Simulation summary

With DFT-PBEsol, we obtain for monoclinic Ga2S2Te (space group Cc) (+1.5% uniaxial strain along [100]) a calculated smallest direct gap of 1.630 eV.

Calculations on hexagonal yttrium oxide (space group P-3m1) (-1.2% uniaxial strain along [1-100]) with TM yield a calculated smallest direct gap of 4.480 eV. Measurements on unstrained Y2O3 (Ia-3) find a band gap of 5.5 eV.

With DFT-HSE06, we obtain for rhombohedral Mg2Cd5Se7 (space group R3m) a calculated smallest direct gap of 1.847 eV.

Calculations on tetragonal ordered Mg0.5Hg0.5S (space group P-4m2) (at 2 GPa) with GW (G0W0 from PBE) yield a calculated smallest direct gap of 2.143 eV.

With DFT-PBEsol, we obtain for trigonal TiSi5C6 (space group P3m1) a calculated smallest direct gap of 1.478 eV.

Calculations on tetragonal Li2MgH4 (space group I4/mmm) with GW (G0W0 from r2SCAN) yield a calculated smallest direct gap of 6.516 eV.

Calculations on CsRbAg6Te4 (space group C2/m) (+1.6% uniaxial strain along [001]) with TPSSh yield a calculated smallest direct gap of 2.949 eV.

With PBEsol+D3(BJ), we obtain for RbNaMg2Bi2 (space group P4mm) a calculated smallest direct gap of 0.289 eV.